Within HSE06, NbSrNO$_{2}$ in P4mm, #99 is found to have a cell volume (Z = 1) of 70.10 Å³ and a volume per atom of 14.02 Å³.
Within r2SCAN, alpha-MoO$_{3}$ in Pnma, #62 is found to have a unit-cell volume of 208.0 Å³, a number of formula units Z of 4 and a volume per atom of 13.00 Å³.
Zr$_{2}$HfC in C2/c, #15 was studied in PBEsol, where its unit cell volume (16 atoms) equals 292.9 Å³.
Ba2MnPuO6 in Fm-3m was studied in r2SCAN+U, where its cell volume equals 586.8 Å³ and its number of atoms in the cell equals 40.
Within PET-OMat-S (machine-learned potential), Be$_{2}$Si$_{2}$P$_{3}$Sb in C2, #5 is found to have a cell volume of 297.9 Å³ and a number of formula units Z of 2.
Nb$_{2}$Ti$_{3}$Fe$_{3}$Li$_{4}$O$_{16}$ in P1, #1 was studied in r2SCAN, where its unit cell volume equals 296.8 Å³ and its number of atoms in the cell equals 28.
Tl$_{2}$Te$_{5}$ in I4/m, #87 was studied in PBEsol, where its cell volume V (Z = 2) equals 467.8 Å³.
Within PBEsol, beta-Cu$_{2}$BaS$_{2}$ is found to have a unit cell volume of 182.9 Å³ and a number of atoms in the cell of 10.
Within r2SCAN, Re$_{2}$AgO$_{2}$F$_{6}$ in C2/m, #12 is found to have a conventional cell volume of 314.4 Å³ and a number of atoms in the cell of 22.
CuAu-ordered AlGaAs$_{2}$ was studied in MACE-MPA-0 (machine-learned potential), where its cell volume equals 94.22 Å³ and its number of formula units Z equals 1.
Within PBEsol, NiTa$_{8}$ in I4/mmm, #139 is found to have a unit-cell volume (18 atoms) of 304.0 Å³.
TiHfPb$_{2}$O$_{6}$ in P4/mmm, #123 was studied in PBE, where its unit-cell volume (10 atoms) equals 134.9 Å³ and its volume per atom equals 13.49 Å³.
Within r2SCAN, RuCaO$_{4}$ in Pbcn, #60 is found to have a volume of the conventional unit cell of 315.4 Å³ and a number of formula units Z of 4.
Within PBE, Hf2Ti3N5 in R-3m is found to have a unit cell volume (hexagonal axes, 30 atoms) of 314.7 Å³ and a volume per atom of 10.49 Å³.
Pd$_{6}$Ce$_{3}$Sb$_{5}$ in Pmmn, #59 was studied in r2SCAN, where its unit cell volume equals 615.4 Å³, its number of atoms in the cell equals 28 and its volume per atom equals 21.98 Å³.
Within PBE0, CuLa$_{3}$O$_{2}$S$_{3}$ in Pnma, #62 is found to have a conventional cell volume of 693.4 Å³ and a number of formula units Z of 4.